Computed values

| Crystal | Space group | Method | Result |
|---|---|---|---|
| HfO$_8$TiZr$_2$ | C2/m, #12 | LAK | volume of the unit cell 297.1 Å³; number of formula units Z 2 |
| CdF$_6$Ir | R$\bar{3}$, #148 | LDA | volume of the unit cell (hexagonal axes) 289.0 Å³; number of atoms in the cell 24 |
| TeCl$_2$ (tellurium dichloride) | P4$_2$/mnm, #136 | rev-vdW-DF2 | volume of the unit cell (6 atoms) 227.6 Å³; volume per atom 37.93 Å³ |
| Co$_4$FeNi$_3$ | Pm, #6 | PET-OMat-S (machine-learned potential) | volume of the unit cell (8 atoms) 87.34 Å³; volume per atom 10.92 Å³ |
| BaGeP$_2$ | I$\bar{4}$2d, #122 | SOGGA11 | volume of the unit cell (Z = 4) 410.2 Å³ |
| In$_2$O$_7$Ti$_2$ | C2/m, #12 | r2SCAN | volume of the unit cell (22 atoms) 301.2 Å³ |
| CdMg$_4$S$_4$Se | I$\bar{4}$m2, #119 | r2SCAN | volume of the unit cell 477.9 Å³; number of formula units Z 2 |
| Ni$_5$Pt$_2$Rh | I4/mmm, #139 | r2SCAN | volume of the unit cell (Z = 2) 198.0 Å³; volume per atom 12.37 Å³ |